Calculated properties

Within PET-OMAD-S (machine-learned potential), MgTe2Zn (R3m) is found to have a cell volume (hexagonal axes, 12 atoms) of 367.1 Å³.
BaSn (Pm-3m) was studied in DFT-PBE, where its unit cell volume equals 76.60 Å³ and its number of formula units Z equals 1.
Within DFT-r2SCAN, AsBe5Rh6 (Cmmm) is found to have a unit-cell volume (Z = 2) of 267.4 Å³.
NiAs-type NbS was studied in DFT-r2SCAN, where its cell volume V equals 62.29 Å³ and its number of formula units Z equals 2.
Within EAM (force field), AgCu (P21/m) is found to have a unit cell volume (Z = 4) of 116.3 Å³ and a volume per atom of 14.53 Å³.
Within DFT (LDA), WPt (P4/nmm) is found to have a volume of the conventional unit cell of 59.91 Å³ and a number of formula units Z of 2.
CaAgSb (Pnma) was studied in DFT-r2SCAN, where its unit cell volume (12 atoms) equals 299.6 Å³.
C15 HfMo2 was studied in DFT-r2SCAN, where its unit cell volume equals 430.6 Å³, its number of atoms in the cell equals 24 and its volume per atom equals 17.94 Å³.
Ba2OSrTl (P4/mmm) was studied in BLYP, where its unit cell volume (Z = 1) equals 169.5 Å³.
Within r2SCAN-L, PPd2SiSr (I4mm) is found to have a unit cell volume (Z = 2) of 181.9 Å³.
Within DFT-r2SCAN, LiO2Ta (R3m) is found to have a volume of the unit cell (hexagonal axes, 12 atoms) of 115.0 Å³.
Within r2SCAN+D4, zinc-blende InAs (F-43m) is found to have a volume of the unit cell (Z = 4) of 225.7 Å³ and a volume per atom of 28.21 Å³.
AsCuMg (P63mc) was studied in DFT-r2SCAN, where its volume of the unit cell equals 314.1 Å³ and its number of atoms in the cell equals 18.
B4Cs2O7 (P-1) was studied in r2SCAN+rVV10, where its unit cell volume (52 atoms) equals 766.5 Å³.
B2 CdLu was studied in PET-MAD-S 1.6 (machine-learned potential), where its unit-cell volume (2 atoms) equals 48.20 Å³.
TlIn2GaO5 (Pnma) was studied in DFT-r2SCAN, where its unit cell volume equals 515.5 Å³ and its number of formula units Z equals 4.